At the DFT (r2SCAN) level, a V_Pt^× center (9-fold site) in Sn2Pt3 [Cmcm, #63] (30-atom cell) shows a mean outward relaxation of the nearest neighbours around the defect of -0.053 Å and a largest atomic shift in the host crystal of 0.122 Å.